Computed values

Ca2ScGaTe5 (Cmc21, no. 36) by r2SCAN+rVV10 shifted to the HSE06 gap → refractive index na at 589 nm 3.40, index of refraction for b-polarized light (589 nm) 3.35, n (E ∥ c, λ = 589 nm) 3.49
SrSn2Cl6·5H2O (C2/c) by r2SCAN+rVV10 → √⟨u_a²⟩ of Cl at 298 K 0.159 Å, RMS atomic displacement (Cl, b axis, 298 K) 0.165 Å, rms displacement of Cl along c at 298 K 0.161 Å
FeSi (Pm-3m, no. 221), mobile electrons by r2SCAN+SOC (remark: The undoped crystal's own electrons and holes change the coefficient by 10 μV/K or more up to 10²¹ per cm³ at 300 K, up to 10²¹ at 600 K and up to 10²¹ at 900 K, and the second set's often at heavier doping and lower temperature too. Those values, of which some even have their sign reversed, hang on the overlap, and on giving electrons and holes the same relaxation time) → S (900 K, doping 1e+18 cm⁻³) 22 uV/K, S (900 K, doping 1e+19 cm⁻³) 22 uV/K, S (900 K, doping 1e+20 cm⁻³) 20 uV/K, S (900 K, doping 1e+21 cm⁻³) 2 uV/K
BaPdS2(110) surface (Cmcm, no. 63), terminated by Ba over S by r2SCAN+rVV10 → surface relaxation Δz of the outer Ba atoms (relative to the slab center, outward positive) -0.31 Å
ReO3-type ScF3, Cu_{i} center, under the most favorable growth conditions for the defect by r2SCAN with HSE06 band edges → defect formation energy at the valence band maximum (q = +2) -6.85 eV, defect formation energy at the valence band maximum (q = +1) -3.06 eV, defect formation energy at the valence band maximum (q = 0) 3.99 eV, defect formation energy at the valence band maximum (q = -1) 10.99 eV
Ca4Ga6O12S (I-43m) by DD-r2SCANH → theoretical bandgap energy 5.6 eV
In4AlP3Sb2 (Imm2) by LDA (remark: doubtful: the gap is so narrow that the bands may be crossed or inverted) → theoretical smallest direct gap 0.073 eV
Sc3Ag2Al (Cmmm, no. 65) by r²SCAN → bulk elastic modulus 86 GPa
Sc4FeIr (P4/mmm, no. 123) by BEEF-vdW → average volume per atom 20 Å3/atom
Sr3YCrO6 (R-3c) by r2SCAN+U → effective mass of electrons 2.30 m_e
SrIn2P2 (P63/mmc, no. 194), at a temperature of 300 K by r2SCAN+rVV10 → cutoff frequency for 50% of the phonon heat transport 51 cm-1, cutoff frequency for 90% of the phonon heat transport 119 cm-1
Rb3Re2NCl10 (I4/mmm, no. 139) by r2SCAN+rVV10 → average atomic basin volume of rubidium from Bader analysis 26.8 Å³, average atomic basin volume of rhenium from Bader analysis 12.4 Å³, average atomic basin volume of nitrogen from Bader analysis 13.9 Å³, average atomic basin volume of chlorine from Bader analysis 30.1 Å³
FeIr6Ga (P4/mmm, no. 123) by r²SCAN → ε2^inter(0.5 eV) 144, ε2^inter(0.75 eV) 68, ε2^inter(1 eV) 53, ε2^inter(1.25 eV) 56, ε2^inter(1.5 eV) 49, ε2^inter(2 eV) 43
SrBiO(BO3) (P21/c) by r²SCAN → modulus of rigidity 35.4 GPa, tensile modulus 93.3 GPa, Poisson's ratio σ 0.32, density 6.12 g/cc, incompressibility K 84.4 GPa, universal anisotropy factor AU 0.13
Sc8Zr (Fmm2) by r²SCAN → ħω_p 2.10 eV, root mean square (RMS) electron velocity on the Fermi surface 2.15 ×10⁵ m/s, ρ0 × λ 25.6 ×10⁻¹⁶ Ω m², min. plasma freq. 1.65 eV, highest plasma frequency ωp in any direction 2.45 eV, figure of merit ρλ along the optimal transport axis 19.6 ×10⁻¹⁶ Ω m²
MgAg2SnS4 (P-42m, no. 111), (001)-plane biaxial strain: -3%, cell clamped out of plane by HSE06 → theoretical bandgap energy 1.7 eV
CsErTa6Cl18 (P-31c, no. 163) by r2SCAN+rVV10 shifted to the HSE06 gap → ordinary refractive index at 589 nm 2.81, n (E ∥ c, λ = 589 nm) 1.87
MgZr6Sn (P-6m2, no. 187) by SCAN+rVV10 → DOS near EF (about ±0.4 eV) 0.859 states/eV per atom
ordered SnS1.2Se0.8 (C2/m, no. 12) by r2SCAN+D3(BJ)-ATM (remark: doubtful: it includes the strain energy of another functional's geometry) → formation enthalpy -0.5 eV atom⁻¹
η-carbide-type Ti3Cu3O, dilute limit of Co doping by r²SCAN (remark: it replaces Cu) → dissolution energy at saturation 0.41 eV, relaxation volume ΔV_rel -2.3 Å³ per solute atom, impurity moment μ_imp -1.0 μB
TaGeAs (I4mm, no. 107) by HSE06 → elastic-constant Debye temperature TD 407.0 K
Ca2Au3In (Fmmm, no. 69) by r²SCAN → electronic density of states N(EF) with SO coupling 0.45 per eV per atom
Bi2CoRuO8 (Cmmm, no. 65), at a temperature of 300 K by r2SCAN+U → frequency ω at which the normalized cumulative κL of 100 nm grains reaches 50% 89 cm-1, frequency ω at which the normalized cumulative κL of 100 nm grains reaches 90% 194 cm-1
spinel MgSc2Se4, Mg_{i} center by HSE06 (remark: further charges may be stable) → (2+/+) double donor level above the valence band 1.90 eV, (2+/+) double donor level below the conduction band 0.13 eV, (+/0) donor level above the valence band 2.00 eV, (+/0) donor level below the conduction band 0.03 eV
Sc4C3 (I-43d, no. 220), biaxially strained by +1% in the (001) plane by HSE06 → theoretical bandgap energy 1.1 eV
PtAgCu (P3m1, no. 156) by PBEsol → lowest ω_opt(Γ) (< 0 if imaginary) 67.27 cm-1, 300 K lattice-scattering resistivity in the basal plane 3.274 μΩ-cm, ρc (phonon-limited, 300 K) 3.921 μΩ-cm, electron-phonon coupling strength λ 0.157, electronic mean free path at T = 300 K 28.35 nm
C4H5LiO6 (P21, no. 4), hole carriers by r2SCAN+SOC (remark: The holes are so heavy that they may hop rather than move in bands, which the calculation assumes) → S (600 K, doping 1e+18 cm⁻³) 829 uV/K, S (600 K, doping 1e+19 cm⁻³) 630 uV/K, S (600 K, doping 1e+20 cm⁻³) 432 uV/K, S (600 K, doping 1e+21 cm⁻³) 230 uV/K
Cs2SnCl2At2 (I4/mmm, no. 139) by HSE06 → average volume per atom 45 Å3/atom
Im-3m Na(110) on P63/mcm Mn5Ge3(10-10) by r2SCAN+rVV10 → W_sep 1.22 J/m², minimum interfacial distance 2.90 Å, ΔΦ (film relative to the substrate) -1.86 eV
K2PbCl4 (Pbam, no. 55) by r2SCAN+rVV10 → EFG Vzz (K) 1.11 ×10²¹ V/m², potassium electric field gradient (EFG) asymmetry parameter 0.56, magnitude of the K quadrupole coupling constant 1.62 MHz, highest pure quadrupole resonance frequency of potassium 0.851 MHz, EFG Vzz (Pb) -12.4 ×10²¹ V/m², lead electric field gradient (EFG) asymmetry parameter 0.84
Bi6MgO8(SO4)2 (C2), Bi vacancy, site 4c at 0.16 0.58 0.99, in the growth that favours it most by r2SCAN with HSE06 band edges → defect formation energy at the valence band maximum (q = +2) 1.67 eV, defect formation energy at the valence band maximum (q = +1) 2.62 eV, defect formation energy at the valence band maximum (q = 0) 3.66 eV, defect formation energy at the valence band maximum (q = -2) 6.79 eV, defect formation energy at the valence band maximum (q = -3) 8.49 eV
monoclinic ZrO2 (P21/c), F on O's site next to a vacancy of Zr by r²SCAN (remark: F_O–v_Zr can rearrange into a lower defect) → metastable (-/2-) double acceptor level above the valence band 1.12 eV, metastable (2-/3-) triple acceptor level above the valence band 0.91 eV